Calculated properties

| compound | symmetry | system | method | result |
|---|---|---|---|---|
| Zr5N4Se4 | P2/m | - | DFT-HSE06 | calculated minimum direct band gap 0.94 eV |
| 2H-CSi | P63mc | (0001)-plane biaxial strain: +2% | SevenNet-l3i5 (machine-learned potential) | E(ε) − E(0) 12.82 meV per atom; half-trace of the in-plane stress tensor (compression negative) 9.549 GPa |
| CoOF | P3m1 | - | r2SCAN+rVV10 | calculated density 5.24 g/cm³; decomposition energy (negative if stable) 152 meV per atom; atomisation energy per atom 4.50 eV/atom |
| BaMo3N6 | P6322 | - | DFT-r2SCAN | photon-energy span of the optically clear window above the lowest-lying plasmon mode 0.14 eV; hyperbolic bandwidth 0.05 eV; C* 7; L* value 55; CIELAB a* 0.00; colour coordinate b* -7 |